Compound & Symmetry & Case & Functional & Result \\
\hline
Ba3In4Ge2 (barium indium germanide) & C2/m, monoclinic & - & r²SCAN & energy above hull (E_hull) 35 meV per atom; energy of cohesion 3.22 eV atom⁻¹; total density of states (TDOS) at E_F 0.35 per eV per atom; bare Sommerfeld coefficient 7.47 mJ/(mol K²); volumetric mass density 5.69 g/cm³ \\
CaNiGa6 & P4/mmm & on the lattice of CaAuGa6 & PBEsol+DMFT & electronic specific heat coefficient 7.912 mJ/(mol K²) \\
CaFeOSe & Cmc21 & - & r²SCAN & 50 K vibrational entropy 11.2 J/(mol K); 100 K vibrational entropy 37.6 J/(mol K); 200 K vibrational entropy 83.2 J/(mol K); 298 K vibrational entropy 116.8 J/(mol K); 600 K vibrational entropy 181.6 J/(mol K); 1000 K vibrational entropy 231.6 J/(mol K) \\
Sc2MnAg & P4/mmm & - & r²SCAN & energy above hull (E_hull) 34 meV per atom; energy of cohesion 3.70 eV atom⁻¹; total density of states (TDOS) at E_F 0.88 per eV per atom; bare Sommerfeld coefficient 8.28 mJ/(mol K²); volumetric mass density 5.34 g/cm³ \\
Zr2AlB6 (zirconium aluminum boride) & R-3m, rhombohedral & - & PET-OMAD-S (machine-learned potential) & orientation-averaged linear thermal expansion coefficient α_L(300 K) 5.250 ppm/°C; mean Gruneisen parameter ⟨γ⟩ (300 K) 1.171; C_p at room temperature 147.15 J/(mol K); third-law entropy at 298.15 K 116.55 J/(mol K) \\
Sr-Ca-Pd-Ga compound SrCaPd2Ga4 & Amm2, orthorhombic & - & r²SCAN & energy above hull (E_hull) 41 meV per atom; energy of cohesion 3.60 eV atom⁻¹; total density of states (TDOS) at E_F 0.44 per eV per atom; bare Sommerfeld coefficient 8.32 mJ/(mol K²); volumetric mass density 6.26 g/cm³ \\
B19 MoIr & Pmma, orthorhombic & - & PBEsol+DMFT & electronic specific heat coefficient 3.442 mJ/(mol K²) \\
V-Cr-Co compound V3CrCo12 & P4/mmm, tetragonal & - & r²SCAN & energy above hull (E_hull) 79 meV per atom; energy of cohesion 4.62 eV atom⁻¹; total density of states (TDOS) at E_F 0.70 per eV per atom; bare Sommerfeld coefficient 26.2 mJ/(mol K²); volumetric mass density 8.70 g/cm³ \\
Li3NpHf2S6 (lithium neptunium hafnium sulfide) & C2/m, monoclinic & - & r²SCAN & energy above hull (E_hull) 56 meV per atom; energy of cohesion 5.03 eV atom⁻¹; total density of states (TDOS) at E_F 0.28 per eV per atom; bare Sommerfeld coefficient 7.9 mJ/(mol K²); volumetric mass density 6.02 g/cm³; spin-orbit-corrected formation energy per atom -1.724 eV atom⁻¹ \\
Ca3Sn13 & Amm2 & - & r²SCAN & energy above hull (E_hull) 126 meV per atom; energy of cohesion 3.22 eV atom⁻¹; total density of states (TDOS) at E_F 0.40 per eV per atom; bare Sommerfeld coefficient 15.0 mJ/(mol K²); volumetric mass density 6.28 g/cm³; spin-orbit-corrected formation energy per atom -0.180 eV atom⁻¹ \\
Mg-Ru-Ga compound MgRuGa & I4mm, tetragonal & - & r²SCAN & energy above hull (E_hull) 37 meV per atom; energy of cohesion 3.87 eV atom⁻¹; total density of states (TDOS) at E_F 0.40 per eV per atom; bare Sommerfeld coefficient 2.85 mJ/(mol K²); volumetric mass density 7.05 g/cm³ \\
wolframite-type ScNbO4 & - & - & GGA-PBEsol & minimum optical phonon frequency ω_min at the Γ point (imaginary modes negative) 137.3 cm⁻¹; orientation-averaged linear thermal expansion coefficient α_L(300 K) 3.812 ppm/°C; mean Gruneisen parameter ⟨γ⟩ (300 K) 0.723; C_p at room temperature 113.34 J/(mol K); third-law entropy at 298.15 K 104.40 J/(mol K) \\